DFT results

Within r²SCAN, Ru4Rh5 (I4/mmm) is found to have an E_above_hull of 24 meV per atom, an atomisation energy per atom of 5.80 eV atom⁻¹, a DOS(EF) of 0.90 per eV per atom, a γ_band of 19.17 mJ/(mol K²) and a calculated density of 12.43 g/cm³. B8 BaO (initially P63/mmc) was studied in GGA-PBEsol, where its entropy at 298.15 K equals 67.84 J/(mol K). In experiments on BaO (Fm-3m), the standard entropy is 70.4 J/(mol K) (298 K). orthorhombic La2Zn3Ge (Pmm2, No. 25) was studied in r²SCAN, where its E_above_hull equals 32 meV per atom, its atomisation energy per atom equals 3.27 eV atom⁻¹, its DOS(EF) equals 0.66 per eV per atom, its γ_band equals 9.30 mJ/(mol K²) and its calculated density equals 6.45 g/cm³. Within r²SCAN, cubic ZrBi (P213, No. 198) is found to have an E_above_hull of 10 meV per atom, an atomisation energy per atom of 4.45 eV atom⁻¹, a DOS(EF) of 0.46 per eV per atom, a γ_band of 2.18 mJ/(mol K²), a calculated density of 10.15 g/cm³ and a formation energy E_f calculated with spin–orbit coupling (SOC) of -0.428 eV atom⁻¹. Within PBEsol+DMFT, tetragonal Fe2CrCSn (P4/mmm, No. 123) (+1.5% [001] uniaxial strain) is found to have a Sommerfeld parameter γ of 104.00 mJ/(mol K²). Within r2SCAN+U+rVV10, NiOCl (Pmmn) is found to have an E_above_hull of 154 meV per atom, a DOS(EF) of 0.34 per eV per atom, a γ_band of 2.43 mJ/(mol K²) and a calculated density of 4.14 g/cm³. ZrMo3 (P4/mmm) was studied in r²SCAN, where its E_above_hull equals 103 meV per atom, its atomisation energy per atom equals 5.64 eV atom⁻¹, its DOS(EF) equals 0.72 per eV per atom, its γ_band equals 6.76 mJ/(mol K²) and its calculated density equals 9.26 g/cm³. rhombohedral Na3Mn3USe8 (R-3m, No. 166) was studied in r²SCAN, where its E_above_hull equals 34 meV per atom, its atomisation energy per atom equals 3.71 eV atom⁻¹, its DOS(EF) equals 0.38 per eV per atom, its γ_band equals 13.3 mJ/(mol K²), its calculated density equals 5.15 g/cm³ and its formation energy E_f calculated with spin–orbit coupling (SOC) equals -1.127 eV atom⁻¹. Within r²SCAN, monoclinic Sr2CaRuO6 (P21/c, No. 14) is found to have an E_above_hull of 0.0 meV per atom, an atomisation energy per atom of 5.31 eV atom⁻¹, a DOS(EF) of 0.47 per eV per atom, a γ_band of 11.1 mJ/(mol K²) and a calculated density of 5.03 g/cm³. Sr2MgAg2 (P4/mbm) was studied in r²SCAN, where its E_above_hull equals 30 meV per atom, its atomisation energy per atom equals 2.43 eV atom⁻¹, its DOS(EF) equals 0.63 per eV per atom, its γ_band equals 7.40 mJ/(mol K²) and its calculated density equals 4.63 g/cm³. a-Al0.75Hf0.25O1.35N0.18 was studied in r2SCAN+rVV10 (remark: a learned potential made the glass), where its lattice vibrational entropy at 300 K equals 1.78 k_B per atom and its zero-point vibrational energy equals 85.0 meV per atom. rhombohedral CaNi2Sn (R-3m, No. 166) was studied in r²SCAN, where its E_above_hull equals 49 meV per atom, its atomisation energy per atom equals 3.99 eV atom⁻¹, its DOS(EF) equals 0.57 per eV per atom, its γ_band equals 5.36 mJ/(mol K²), its calculated density equals 5.79 g/cm³ and its formation energy E_f calculated with spin–orbit coupling (SOC) equals -0.328 eV atom⁻¹. Within r²SCAN, Ti6Be23 (Fm-3m) is found to have an E_above_hull of 7 meV per atom, an atomisation energy per atom of 4.21 eV atom⁻¹, a DOS(EF) of 0.29 per eV per atom, a γ_band of 20.0 mJ/(mol K²) and a calculated density of 2.90 g/cm³. Within PBEsol+DMFT, Ni7Al (I4/mmm) (+1.5% biaxial strain in the (100) plane) is found to have a Sommerfeld parameter γ of 85.36 mJ/(mol K²). Within r2SCAN+rVV10, a-La2O3–ZrO2 (42.9 mol% La2O3, 57.1 mol% ZrO2) (remark: a learned potential made the glass) is found to have a lattice vibrational entropy at 300 K of 2.80 k_B per atom and a zero-point vibrational energy of 56.4 meV per atom. Within r²SCAN, tetragonal Y5CSe4 (I4/m, No. 87) is found to have an E_above_hull of 29 meV per atom, an atomisation energy per atom of 5.61 eV atom⁻¹, a DOS(EF) of 0.43 per eV per atom, a γ_band of 10.2 mJ/(mol K²) and a calculated density of 5.67 g/cm³.